Calculated properties

formula; symmetry; case; functional; V/N [Å³ per atom]
tetragonal MoCo2Zn; P4/mmm; -; DFT-r2SCAN; 12.6
Bi2O2Te0.875Se0.125; I4/mmm; randomly mixed alloy; DFT-r2SCAN; 20.2
rhombohedral Ca2Ni3Ga; R-3m; -; SevenNet-l3i5 (machine-learned potential); 16.3
tetragonal Sc5IrIn4; P4/mmm; -; MACE-MPA-0 (machine-learned potential); 21.5